Formula & Space group & System & Theory & Remark & Result \\
\hline
NiSb$_2$U & #129 & - & r²SCAN & - & density 10.03 g/cm³; energy above competing phases 28 meV/atom; cohesive energy 4.34 eV/atom; states at Fermi level 0.66 per eV per atom \\
I$_3$KSn & #161 & - & the Wannier-Mott model (on r2SCAN's masses and permittivity) & - & radius of the exciton by the Wannier-Mott model 30.7 Å; binding energy of the exciton by the Wannier-Mott model 0.039 eV \\
Ruddlesden-Popper Ba$_2$O$_4$Pb & #139 & - & r2SCAN, averaged at 300 K & - & mean hole mass 2.04 mₑ \\
As$_5$O$_9$Tl$_3$ & #157 & isolated sheet, 2-layer slab & rev-vdW-DF2 & - & cleavage energy 1.33 J/m² \\
IPtY & #166 & - & r2SCAN+rVV10, averaged at 300 K & - & mean hole mass 1.76 mₑ \\
F$_4$ITl & #71 & - & the Bethe-Salpeter equation (on r2SCAN's bands) & - & total oscillator strength of the first bright exciton 0.21 per nm³; height of the lowest singlet exciton above the lowest triplet 793.1 meV; binding energy of the lowest singlet exciton by the Bethe-Salpeter equation 1.626 eV; height of the first bright exciton above the lowest singlet 1424 meV \\
zinc-blende InP & F-43m & +1.5% uniaxial strain along [001] & GGA-PBEsol & - & energy relative to the unstrained cell 1.022 meV/atom; uniaxial stress, positive in tension 0.884 GPa \\
TiFe & Pm-3m & on the lattice of TiRu & r²SCAN & doubtful & density of states within about 0.2 eV of the Fermi level 0.704 states/eV per atom; mean Fermi velocity 4.481 10⁵ m/s; spin polarisation near the Fermi level -30.49 %; largest spin moment on one atom 2.211 μB \\
I$_3$InV & #161 & - & r²SCAN & - & energy of formation -0.63 eV per atom \\
Au$_5$Sr & #191 & - & isotropic Eliashberg theory in PBEsol & - & superconducting temperature by isotropic Eliashberg theory 0.0 K \\
Al$_2$LaO$_6$Y & #26 & - & r²SCAN & - & density 5.93 g/cm³; cohesive energy 6.83 eV/atom \\
S$_3$W & #130 & isolated sheet, 3-layer slab & rev-vdW-DF2 & - & cleavage energy 0.32 J/m² \\
Br$_2$NbS$_2$ & #12 & - & r2SCAN+rVV10 & - & mean hole mass within the layers 4.16 mₑ \\
kotulskite (PdTe) & - & - & optB88-vdW & - & density of states within about 0.2 eV of the Fermi level 0.534 states/eV per atom; mean Fermi velocity 5.489 10⁵ m/s \\
CrCu$_2$FeO$_4$ & #10 & - & r2SCAN+U & - & density 5.56 g/cm³; energy above competing phases 7 meV/atom \\
Si2O3(SO4) & C2 & - & DD-r2SCANH & - & theoretical band gap 10.84 eV \\